Q: What does DFT (r2SCAN) give for Mg2Ni4Si3 in Cmce?
A: The partial DOS of Ni 3d states at E$_F$ per eV and Ni atom is 0.40 and the partial DOS of Si 3p states at E$_F$ per eV and Si atom is 0.39.

Task: estimate the DFT (r2SCAN) result for CoNiRh in P21/m.
Answer: partial DOS of Co 3d states at E$_F$ per eV and Co atom 0.95, partial DOS of Ni 3d states at E$_F$ per eV and Ni atom 0.93 and partial DOS of Rh 4d states at E$_F$ per eV and Rh atom 0.72

Q: What does DFT (r2SCAN) give for SnMg$_{15}$ in P$\bar{6}$m2?
A: The partial DOS of Sn 5s states at E$_F$ per eV and Sn atom is 0.048 and the partial DOS of Sn 5p states at E$_F$ per eV and Sn atom is 0.58.

Task: estimate the DFT (r2SCAN) result for Ga$_4$Cu$_3$NiCa$_2$ in P$\bar{4}$m2.
Answer: partial DOS of Ca 3d states at E$_F$ per eV and Ca atom 0.41, partial DOS of Ni 3d states at E$_F$ per eV and Ni atom 0.65, partial DOS of Cu 3d states at E$_F$ per eV and Cu atom 0.11, partial DOS of Ga 4s states at E$_F$ per eV and Ga atom 0.049 and partial DOS of Ga 4p states at E$_F$ per eV and Ga atom 0.53